crystal; symmetry; functional; volume dependence of the magnetic moment, ∂ln m/∂ln V; bulk modulus B [GPa]
NiPd6Cu; P4/mmm; DFT-r2SCAN; 1.57; 180